Calculated properties

The (11-20) surface of rhombohedral Ba3S6ScY (R-3c) (terminated by 2 Ba, with 2 S beneath, from the bulk band edges) was studied in r2SCAN+rVV10, where its surface ionisation energy equals 4.29 eV.

Within DFT (r2SCAN), the (100) surface of tetragonal AsO4Rh (I41md) (O-terminated, with RhAsO2 beneath, from the bulk band edges) is found to have a surface ionisation energy of 6.48 eV.

The (0001) surface of rhombohedral NpO2F2 (neptunyl fluoride) (R-3m) (O-terminated, with NpF2 beneath, from the bulk band edges) was studied in r2SCAN+rVV10, where its surface ionisation energy equals 8.05 eV.

Within DFT (r2SCAN), the (100) surface of CaTiF6 (C2/m) (12.3 Å film) is found to have a surface ionisation energy of 9.69 eV.

Within DFT (PBEsol), the (110) surface of BaAgInP2 (C2/m) (8.1 Å film) is found to have a surface ionisation energy of 3.41 eV.

The (101) surface of tetragonal Li2MgSiTe4 (I-42m) was studied in r2SCAN+rVV10, where its surface ionisation energy equals 5.03 eV.

Within hybrid DFT (HSE06), the (121) surface of α-bismuth niobate (O-terminated, with O and 2 O beneath, from the bulk band edges) is found to have a surface ionisation energy of 8.06 eV.

The (0001) surface of trigonal PbNb2O6 (lead metaniobate) (P-3) was studied in DFT (r2SCAN), where its surface ionisation energy equals 5.76 eV.

The (121) surface of scandium aluminate perovskite was studied in DFT (r2SCAN), where its surface ionisation energy equals 6.84 eV.

Within DFT (r2SCAN), the (01-12) surface of LiSbF6 (R-3) is found to have a surface ionisation energy of 10.88 eV.

Within HISS, the (010) surface of monoclinic F3InTl (C2/m) (6.5 Å thick film) is found to have a surface ionisation energy of 6.09 eV.

Within hybrid DFT (HSE06), the (111) surface of ZnSeO4·H2O (C2/c) (ending in O over O, from the bulk band edges) is found to have a surface ionisation energy of 9.32 eV.